Calculated properties

β-Ga2O3 (space group C2/m), Al on Ga's site next to S on O's site by r2SCAN => metastable transition level above valence band (+3/+2) -0.16 eV, metastable transition level above valence band (+2/+1) 0.89 eV, metastable transition level above valence band (+1/0) 0.46 eV
bixbyite indium oxide (space group Ia-3, cubic), V_O–H_i by r2SCAN => metastable transition level above valence band (+3/+2) 1.42 eV
m-zirconia, H_i–H_i by r2SCAN => metastable transition level above valence band (-1/-2) 2.66 eV
β-silicon nitride, Mg_Si–P_Si by HSE06 => metastable transition level above valence band (-1/-2) 5.68 eV, metastable transition level below conduction band (-1/-2) 0.10 eV, metastable transition level above valence band (-2/-3) 4.25 eV, metastable transition level below conduction band (-2/-3) 1.53 eV